First-principles data

Formula & Space group & System & Theory & Remark & Result & experiment \\
\hline
Ta2Zn4O9 & P-3c1 & (0001) surface & r²SCAN & - & surface energy 0.80 J/m2 & - \\
C14H12Cl2CuN4S2 & P2_1 & - & r2SCAN+rVV10 & - & electron density of states mass 15 m_e; effective density of conduction states at 300 K 1.5e+21 per cm³; distance to the next conduction band of its spin 2.41 eV; hole mass 7.9 m_e; hole density of states mass 10 m_e; effective density of valence states at 300 K 8.2e+20 per cm³ & - \\
K2TeF6 & P31c & - & r²SCAN & - & electrons per atom (filled shells, K 3p) 6.0; band centre from the valence band top (filled shells, K 3p) -10.69 eV; electrons per atom (filled shells, Te 5s) 1.6; band centre from the valence band top (filled shells, Te 5s) -7.98 eV; electrons per atom (filled shells, Te 5p) 1.5; band centre from the valence band top (filled shells, Te 5p) -5.17 eV & - \\
tetragonal titanium dihydride & - & - & r²SCAN & - & net moment 0.00 μB/atom & - \\
Fe2BaNaF9 & P2_1/c & - & r2SCAN+U & - & energy of formation -3.10 eV/atom & - \\
film of tetragonal ZnSiAs2(110) on tetragonal AgAlS2(110), fit 2 & - & - & r2SCAN+rVV10 with dielectric-dependent hybrid r2SCAN band edges & this method missed its lab check & valence offset (film less substrate) 1.44 eV; conduction offset (film less substrate) -0.59 eV & - \\
barium hexafluoridorhodate(IV) (BaRhF6) & Fm-3m & - & r²SCAN & - & net moment 0.00 μB/atom & - \\
ScPtCo2 & P4/mmm & at 10 GPa & PBEsol & doubtful: it relaxed to a cell whose proportions differ from the given one's by over 8% & volume 12.8 Å³/atom & - \\
Y3Ca3Ge4 & Amm2 & - & r²SCAN & - & states at the Fermi level 0.44 per eV per atom & - \\
Ni5Li7O12 & C2 & - & r2SCAN+U & - & mean Bader charge (Li) 0.90 e; mean Bader charge (Ni) 1.46 e; mean Bader charge (O) -1.14 e & - \\
chromium tetraphosphide (CrP4) & C2/c & (001) surface, t_film = 10.6 Å & HSE06 & doubtful & density of states within about 0.2 eV of the Fermi level 0.081 states/eV per atom; spin polarisation near the Fermi level -25.85 %; largest spin moment on one atom 2.630 μB & - \\
V3CoP4 & Pm & - & r²SCAN & - & density of states within about 0.2 eV of the Fermi level 0.691 states/eV per atom & - \\
Ni2MoTi3 & P4/mmm & - & r²SCAN & - & volume 14.2 Å³/atom & - \\
TaN(10-10) (P-6m2)/trigonal Te(10-10) interface & - & - & r2SCAN+rVV10 & - & shortest distance across 2.70 Å; interface dipole 0.60 eV & - \\
IrFe4Ti5 & P4/mmm & - & r²SCAN & - & net spin moment (with spin-orbit coupling) 1.85 μB per formula unit & - \\
SnHg2KBr8 & P-1 & - & r2SCAN+rVV10 & - & hole density of states mass 8.0 m_e; effective density of valence states at 300 K 5.7e+20 per cm³; distance to the next valence band of its spin 1.45 eV & - \\
potassium aluminium tungstate (KAlW2O8) & P-3m1 & - & r2SCAN shifted to the HSE06 gap & - & refractive index at long wavelengths 1.78; electronic permittivity 3.18; refractive index at 589 nm 1.81; birefringence at long wavelengths 0.047; birefringence at 589 nm 0.050; Abbe number 40 & - \\
melt-quenched amorphous Al40O60 & - & interstitial gold & HSE06 & this method missed its lab check; a learned potential made the glass; only 3 of 6 sites gave a value & standard deviation over sites of the vertical level above valence band (charge +1 to 0) 0.29 eV & - \\
EuSeO4 & Cmcm & - & r²SCAN & - & resistivity times mean free path along worst axis 245 ×10⁻¹⁶ Ω m²; spin polarisation of current 14 % & - \\
Ni15Mn4Hf & P4/mmm & - & r²SCAN & - & nearest neighbours (Mn–Ni) 2.50 Å; nearest neighbours (Ni–Ni) 2.50 Å; nearest neighbours (Hf–Ni) 2.54 Å & - \\
Sr2CdIn3 & P3m1 & - & r2SCAN+rVV10 & - & mean surface energy of the equilibrium shape 0.77 J/m²; share of the equilibrium shape on its main form of face 45 %; flatness of the equilibrium shape 1.254; elongation of the equilibrium shape 1; sphericity of the equilibrium shape 0.93; formation energy of a 5 nm particle -0.364 eV per atom & - \\
BaGe6N8 & Imm2 & free carriers (electrons) & HSE06 with spin–orbit coupling & - & highest power factor over relaxation time (300 K) 7.6 ×10¹⁰ W/(m K² s); highest power factor over relaxation time (600 K) 22 ×10¹⁰ W/(m K² s); highest power factor over relaxation time (900 K) 35 ×10¹⁰ W/(m K² s) & - \\
MgTa2Ir3 & P4/mmm & - & r²SCAN & - & bulk modulus 206 GPa & - \\
Cu4Pd & P4_2/m & - & r²SCAN & - & energy of formation -0.07 eV/atom & - \\
RhTiAs & F-43m & positive charge carriers (holes) & HSE06 with spin–orbit coupling & - & Seebeck coefficient at 300 K (doping 1e+18 per cm³) 557 μV/K; Seebeck coefficient at 300 K (doping 1e+19 per cm³) 361 μV/K; Seebeck coefficient at 300 K (doping 1e+20 per cm³) 182 μV/K; Seebeck coefficient at 300 K (doping 1e+21 per cm³) 70 μV/K & - \\
K2ClF6 & C2/m & - & r²SCAN & - & mean Bader basin volume (K) 18.6 Å³; mean Bader basin volume (Cl) 10.4 Å³; mean Bader basin volume (F) 14.5 Å³ & - \\
ZnMg4Se5 & R3m & - & r²SCAN & - & lattice thermal conductivity in its best direction at 300 K by the Boltzmann equation in r2SCAN 15.53 W/(m K); rise in the lattice thermal conductivity in r2SCAN at 300 K with one isotope of each element 7.09 % & - \\
AuCu4Ge & Imma & - & r²SCAN & - & states at Fermi level with spin-orbit coupling 0.32 per eV per atom & - \\
tetragonal sodium tantalum oxide & - & - & r²SCAN & - & computed band gap 2.79 eV & NaTaO3 (orthorhombic, Pnma): band gap 4.1 eV (direct) \\
BaAcCrO4 & I4mm & - & r2SCAN+U & - & net moment 0.00 μB/atom & - \\
Al2Ag2Te3Se & C2 & selenium vacancy & r2SCAN+rVV10 with HSE06 band edges & - & transition level above valence band (+2/0) 0.20 eV; transition level below conduction band (+2/0) 1.87 eV; transition level above valence band (0/-1) 1.47 eV; transition level below conduction band (0/-1) 0.59 eV; transition level above valence band (-1/-2) 1.91 eV; transition level below conduction band (-1/-2) 0.15 eV & - \\
CaSrF2 & R-3m & - & r²SCAN & without LO-TO splitting & top optical phonon 317 cm-1 & - \\